First-principles data

Formula  Space group  Functional  Result
Li4MoO5  P-1  r²SCAN  conventional cell volume 175.8 Å³; number of atoms in the cell 20; volume per atom 8.790 Å³
Zr<sub>10</sub>AlGaSn<sub>6</sub>  P-31m  PET-MAD-S 1.6 (machine-learned potential)  volume of the conventional unit cell 386.9 Å³; number of formula units Z 1